Computed values

Formula	Symmetry	Method	Result
CaNaSCl	R3m	optPBE-vdW	volume of the conventional unit cell (hexagonal axes, Z = 3) 295.5 Å³
Ti2VC3	Pnma	r2SCAN meta-GGA	volume of the conventional unit cell (Z = 4) 232.6 Å³
Ba10InGa	I4/mmm	r2SCAN meta-GGA	volume of the conventional unit cell (24 atoms) 1347 Å³; volume per atom 56.14 Å³
Ge4V5	Pnma, No. 62	r2SCAN meta-GGA	volume of the conventional unit cell 527.0 Å³; number of atoms in the cell 36
BeGeN2	Pna21	PET-MAD-S 1.6 (machine-learned potential)	volume of the conventional unit cell (16 atoms) 146.8 Å³
CdSe3Te3Zn5	P3m1, No. 156	PET-OMAD-S+D3(BJ) (machine-learned potential)	volume of the conventional unit cell (12 atoms) 301.8 Å³; volume per atom 25.15 Å³
FH2MgRb	P4/mmm, No. 123	HSE06 hybrid DFT	volume of the conventional unit cell 68.85 Å³; number of atoms in the cell 5
BaCdIr2	R-3m, No. 166	rMS-RPBEl	volume of the conventional unit cell (hexagonal axes) 314.1 Å³; number of formula units Z 3
LiRhSi	P4/nmm	r2SCAN meta-GGA	volume of the conventional unit cell (6 atoms) 96.60 Å³
ZnCoO2	Pmmm	GGA-PBEsol	volume of the conventional unit cell 37.44 Å³; number of formula units Z 1
In2AlGaS4	C2	GGA-PBEsol	volume of the conventional unit cell 372.4 Å³; number of formula units Z 2
Ge4TaV	P-1, No. 2	HSE06 hybrid DFT	volume of the conventional unit cell (6 atoms) 91.13 Å³